First-principles data

Calculations on Ag2ZnCl4 (Fd-3m) with DFT-r2SCAN yield a unit-cell volume of 1286 Å³ and a number of formula units Z of 8.
Calculations on BaPtI6 (C2/c) with DFT-r2SCAN yield a volume of the conventional unit cell of 1304 Å³, a number of atoms in the cell of 32 and a volume per atom of 40.74 Å³.
Calculations on Ba2ScMn3O8 (P4/mmm) with PBE+U yield a unit-cell volume of 179.6 Å³ and a number of atoms in the cell of 14.
With r2SCAN+rVV10, we obtain for TlWSe2Br (Pca2_1) a volume of the unit cell of 502.0 Å³ and a number of atoms in the cell of 20.
With DFT-r2SCAN, we obtain for NaRhSi (Pnma) a unit cell volume of 195.2 Å³ and a number of atoms in the cell of 12.
With DFT-PBEsol, we obtain for germanium monosulfide (GeS) (R3m) a volume of the unit cell (hexagonal axes) of 115.8 Å³ and a number of formula units Z of 3.
Calculations on AgRhS2 (R-3m) with DFT-PBEsol yield a unit-cell volume (hexagonal axes) of 225.8 Å³ and a number of atoms in the cell of 12.
With PET-OMAD-S (machine-learned potential), we obtain for Zr3Te (Pm-3n) a cell volume V (Z = 2) of 169.3 Å³.
Calculations on Fe3GaZn2 (P4/mmm) with DFT (LDA) (remark: doubtful: it relaxed to a cell whose proportions differ from the given one's by over 8%) yield a unit cell volume (Z = 1) of 67.76 Å³.
With DFT-r2SCAN, we obtain for Ni3Ge2S2 (R-3m) a cell volume V (hexagonal axes, Z = 3) of 304.7 Å³.
With r2SCAN+D3(BJ), we obtain for lead tetrafluoride (PbF4) (I4/mmm) a unit cell volume (Z = 2) of 142.4 Å³ and a volume per atom of 14.24 Å³.
Calculations on tungsten oxytetrabromide (WOBr4) (I4) with DFT (LDA) (remark: doubtful) yield a cell volume (12 atoms) of 282.7 Å³.
Calculations on YScGaN3 (Cm) with DFT-PBEsol yield a unit cell volume (24 atoms) of 284.3 Å³ and a volume per atom of 11.85 Å³.
Calculations on AlSe (Cm) with MACE-MPA-0+D3(BJ) (machine-learned potential) yield a unit cell volume of 196.3 Å³, a number of atoms in the cell of 8 and a volume per atom of 24.53 Å³.
With DFT-PBEsol, we obtain for ordered In0.5Al1.5O3 (R3) a unit cell volume (hexagonal axes, 30 atoms) of 284.1 Å³ and a volume per atom of 9.470 Å³.
With DFT-r2SCAN, we obtain for hcp calcium a volume of the unit cell of 86.87 Å³ and a number of atoms in the cell of 2.